Calculated properties

TM predicts that cubic MgRhTiTl in No. 216 has a direction-averaged hole mass mh (harmonic mean) of 0.848 mₑ.